Computed values

When Pb3Ge2Te5 (space group R-3m) is calculated with PET-OMat-S (machine-learned potential), the unit cell volume (hexagonal axes, 30 atoms) is 957.5 Å³.
We ran PBE on Hf4MoN5 (space group R-3m) and found that its unit cell volume (hexagonal axes) is 341.2 Å³, its number of atoms in the cell is 30 and its volume per atom is 11.37 Å³.
We ran PBEsol on Y2NiZn (space group P4/mmm) and found that its cell volume V (Z = 1) is 80.63 Å³.
We ran r²SCAN+U on Na9Ni5Sn5O19 (space group P1) and found that its unit cell volume (76 atoms) is 858.8 Å³.
When Ti4CN3 (space group Cmmm) is calculated with PBEsol, the unit-cell volume is 151.2 Å³ and the number of formula units Z is 2.
When PbMgS2 (space group I-42d) is calculated with PET-MAD-S 1.6 (machine-learned potential), the unit cell volume is 451.9 Å³ and the number of atoms in the cell is 16.
We ran r²SCAN+D4 on SrCd2TeO6 (space group R-3) and found that its volume of the conventional unit cell (hexagonal axes) is 414.0 Å³ and its number of atoms in the cell is 30.
We ran r2SCAN on Fe2Al3 (space group I4/mmm) and found that its unit cell volume (Z = 2) is 120.9 Å³.
We ran r2SCAN on ZnPbSb2 (space group I-42d) and found that its cell volume V (16 atoms) is 527.8 Å³.
When Zr5RuSb2 (space group I4/mcm) is calculated with r2SCAN, the unit-cell volume is 694.7 Å³ and the number of atoms in the cell is 32.
We ran HSE03+SOC on V4C2SSe (space group P-6m2) and found that its cell volume is 92.78 Å³ and its number of atoms in the cell is 8.
When monoclinic CrS is calculated with BEEF-vdW, the unit cell volume (8 atoms) is 129.6 Å³.
We ran r²SCAN+D3(BJ)-ATM on LaTe (space group I4/mmm) and found that its unit cell volume (Z = 2) is 135.2 Å³.
We ran SevenNet-l3i5 (machine-learned potential) on FeCoPtNi (space group Pmmm) and found that its unit cell volume is 49.05 Å³ and its number of formula units Z is 1.
We ran r2SCAN on Ba3Au4Al4 (space group I-43m) and found that its unit-cell volume is 552.9 Å³ and its number of atoms in the cell is 22.
We ran r2SCAN on YTiSb (space group P4/nmm) and found that its unit cell volume (Z = 2) is 139.8 Å³.
We ran SevenNet-l3i5 (machine-learned potential) on AuNi3Ag2Sn2 (space group Pmm2) and found that its cell volume (Z = 1) is 127.7 Å³.
We ran r2SCAN on TiMoGe2 (space group P-6m2) and found that its volume of the unit cell is 63.66 Å³, its number of atoms in the cell is 4 and its volume per atom is 15.91 Å³.
We ran r2SCAN on BaOsO3 (space group P63/mmc) and found that its volume of the conventional unit cell (Z = 4) is 273.8 Å³.
We ran PBE on Ba2SrHf3O9 (space group P4/mmm) and found that its unit cell volume is 219.0 Å³ and its number of formula units Z is 1.
We ran HSE06+D3 on SrPb7Ti12O32 (space group Cm) and found that its volume of the unit cell is 1381 Å³, its number of atoms in the cell is 104 and its volume per atom is 13.28 Å³.
When Au8In2SnPbSb4 (space group Cmmm) is calculated with SG4, the unit cell volume is 722.9 Å³ and the number of formula units Z is 2.
We ran PET-OMat-S+D3(BJ) (machine-learned potential) on Be2Zn3S3Te2 (space group R3m) and found that its unit cell volume (hexagonal axes, Z = 3) is 613.4 Å³ and its volume per atom is 20.45 Å³.
When Nb8AlCo3Mo4 (space group Pm-3m) is calculated with BEEF-vdW, the cell volume V is 257.2 Å³, the number of atoms in the cell is 16 and the volume per atom is 16.08 Å³.
We ran HSE06 on Cs2RbLu3O6 (space group Cmcm) and found that its volume of the unit cell (48 atoms) is 829.4 Å³ and its volume per atom is 17.28 Å³.
We ran r2SCAN on Cs2KMoF6 (space group Fm-3m) and found that its cell volume V (Z = 4) is 779.3 Å³ and its volume per atom is 19.48 Å³.
We ran CHGNet 0.3.0 (machine-learned potential) on rutile HfO2 (space group P42/mnm) and found that its unit cell volume is 76.33 Å³ and its number of atoms in the cell is 6.
When MgPt8 (space group I4/mmm) is calculated with r2SCAN, the unit cell volume (18 atoms) is 274.4 Å³.
We ran PBE on AgInI4 (space group R3) and found that its unit cell volume (hexagonal axes, 54 atoms) is 3046 Å³.
We ran PBEsol on Ca2CuSi (space group Amm2) and found that its conventional cell volume (8 atoms) is 187.6 Å³.
We ran r2SCAN on Ni4Co3In3 (space group P2/m) and found that its cell volume is 150.4 Å³ and its number of atoms in the cell is 10.
We ran r2SCAN on SrHfN2 (space group P4/nmm) and found that its volume of the conventional unit cell (8 atoms) is 132.9 Å³.